Calculated properties

HfZrO4 in Cmmm, orthorhombic, vacancy on the O sublattice (V_O), Wyckoff 4j, (x, y, z) = (0, 0.19, 0.5), defect E_f minimized over growth conditions by r2SCAN with HSE06 band edges (remark: further charges may be stable) → defect formation energy E^f for a mid-gap Fermi level -0.42 eV